Calculated properties

Compound & Symmetry & Case & Functional & Remark & Result \\
\hline
Rb$_2$GaPuBr$_6$ & P2$_1$/c & - & r2SCAN+U & - & formation energy relative to the convex hull 55 meV atom⁻¹; ρ 4.28 g/cc \\
SrPdCr$_2$O$_8$ & P$\bar{3}$ & - & r²SCAN & - & theoretical direct band gap deformation potential ∂E$_g$,dir/∂ln V 4.77 eV; d ln M/d ln V 0.10; bulk modulus B 10.6 GPa \\
Y$_4$InGaN$_2$ & P$\bar{6}$m2 & - & DFT-LDA & - & density of states N(E) averaged over approximately E$_F$ ± 0.2 eV 0.604 states/eV per atom \\
Ca$_3$Si$_2$P$_4$ & P2$_1$/c & - & HSE & - & theoretical band gap 1.49 eV \\
phosphorene monolayer supported on Tl(0001) & - & - & r2SCAN+rVV10 & - & unrelaxed work of adhesion 0.539 J/m²; interlayer distance 3.11 angstrom; work function Φ of the contact 3.63 eV; VL shift on addition of the two-dimensional layer 0.714 eV \\
amorphous Si77B23 oxynitride with 23% N & - & - & r2SCAN with HSE06's shift & a learned potential made the glass & theoretical optical band gap (Tauc) 5.622 eV; index of refraction at 633 nm 1.582 \\
CuPSe3 & R-3 & - & r2SCAN+rVV10 & - & single-layer thickness (outermost atoms, center to center) 3.27 angstrom; interlayer spacing in the crystal 6.59 angstrom; shortest interlayer contact 3.89 angstrom \\
ZnPtAsO$_6$ (10$\bar{1}$0) & P$\bar{3}$1c & AsO$_2$ (out of PtAsO$_2$) termination above 2 O, Pt (out of PtAsO$_2$) and 2 O & r²SCAN & - & shift of the outer O atoms toward the vacuum, relative to the slab midplane 0.20 angstrom; shift of the outer As atoms toward the vacuum, relative to the slab midplane -0.41 angstrom \\
V$_5$Pd & P4/mmm & - & GGA-PBEsol & - & volume 13.3 Å³ per atom \\
ScPS4 & P-1 & -1.5% biaxial strain in the (001) plane & MN15 & - & theoretical E$_g$ (direct) 4.607 eV \\
LaSbS$_3$ & P2$_1$/c & - & r2SCAN+rVV10 & - & avg. Bader charge (La) 1.94 e; avg. Bader charge (Sb) 1.20 e; avg. Bader charge (S) -1.05 e \\
alpha-aluminum(III) oxide & - & oxygen monovacancy & r²SCAN & - & metastable (0/−) CTL above the VBM 7.10 eV; metastable (−/2−) CTL above the VBM 7.21 eV \\